Calculated properties

crystal & symmetry & functional & remark & result \\
\hline
GaAs$_{1-x}$Sb$_x$ (x = 0.0625)/Ge heterojunction on Ge(110) & - & HSE06 with spin–orbit coupling & this method failed a lab check: barrier for electrons & electron barrier from the first layer into the second 0.032 eV \\
Ba$_3$Cu & P4/mmm, No. 123 & r²SCAN & - & wavelength (dip in reflectance) 740 nm; reflectance (dip in reflectance) 49 % \\